First-principles data

* RhPd3Te2 (space group Ibam): DFT-r2SCAN energy above hull 87 meV/atom, cohesive energy 3.96 eV/atom, states at Fermi level 0.71 per eV per atom, unenhanced Sommerfeld coefficient 10.02 mJ/(mol K²), density 10.21 g/cm³, formation energy with spin-orbit coupling -0.232 eV/atom
* Mo2InC (space group P-6m2): PBEsol+DMFT electronic heat capacity coefficient γ 6.524 mJ/(mol K²)